Compound	Space group	System	Functional	Result
monoclinic EuTiO$_3$Cl	C2/m	151Eu nuclear gamma resonance (NGR) spectrum	r2SCAN	Eu isomer shift relative to EuF$_3$ 1.0 mm/s
tetragonal LiEu$_2$Pd$_4$Si$_3$	P$\bar{4}$m2	151Eu nuclear gamma resonance (NGR) spectrum	r2SCAN	Eu isomer shift relative to EuF$_3$ -7.8 mm/s; eQV_zz(Eu) -6.02 mm/s; main component V$_{zz}$ of the EFG tensor at Eu -4.79 ×10²¹ V/m²; europium electric field gradient (EFG) asymmetry parameter 0.01
CaEuNCl	R3m	151Eu Mössbauer spectrum	r2SCAN	Eu isomer shift relative to EuF$_3$ -8.1 mm/s; eQV_zz(Eu) 4.73 mm/s; main component V$_{zz}$ of the EFG tensor at Eu 3.76 ×10²¹ V/m²; europium electric field gradient (EFG) asymmetry parameter 0.00
triclinic EuNpO$_4$(OH)·H$_2$O	P$\bar{1}$	151Eu nuclear gamma resonance (NGR) spectrum	r2SCAN	Eu isomer shift relative to EuF$_3$ -1.1 mm/s
LiLaEuS3	C2/m	151Eu Mössbauer spectrum	r2SCAN	Eu isomer shift relative to EuF$_3$ -11.7 mm/s; eQV_zz(Eu) -7.99 mm/s; main component V$_{zz}$ of the EFG tensor at Eu -6.36 ×10²¹ V/m²; europium electric field gradient (EFG) asymmetry parameter 0.77